Computed values

Task: estimate the SCAN result for LuSbO<sub>4</sub> (P2<sub>1</sub>2<sub>1</sub>2).
Answer: unit cell volume 148.3 Å³ and number of formula units Z 2

Q: What does r2SCAN meta-GGA give for GeBi<sub>2</sub>Te<sub>4</sub> (I-4m2)?
A: The unit cell volume is 470.5 Å³, the number of formula units Z is 2 and the volume per atom is 33.61 Å³.

Q: What does DFT (PBEsol) give for Li<sub>3</sub>AuH<sub>4</sub>O<sub>4</sub> (Cm)?
A: The unit cell volume (Z = 2) is 212.7 Å³.

Q: What does r2SCAN meta-GGA give for CePdGa<sub>6</sub> (P4/mmm)?
A: The unit cell volume (Z = 1) is 147.4 Å³ and the volume per atom is 18.43 Å³.

Task: estimate the PET-OMAD-S (machine-learned potential) result for SnHgS<sub>2</sub> (P3m1) (remark: doubtful: it relaxed to a cell whose proportions differ from the given one's by over 8%).
Answer: unit cell volume (Z = 1) 104.8 Å³

Q: What does DFT (PBEsol) give for ordered Zn<sub>0.5</sub>Cd<sub>0.5</sub>Se<sub>0.5</sub>Te<sub>0.5</sub> (Pmm2)?
A: The unit cell volume (4 atoms) is 112.0 Å³.

Task: estimate the MACE-MPA-0 (machine-learned potential) result for HfAuAl (P-62m).
Answer: unit cell volume 164.5 Å³, number of formula units Z 3 and volume per atom 18.28 Å³

Task: estimate the DFT (PBEsol) result for HfZrCoSi<sub>2</sub> (C2/m).
Answer: unit cell volume 307.9 Å³, number of atoms in the cell 20 and volume per atom 15.39 Å³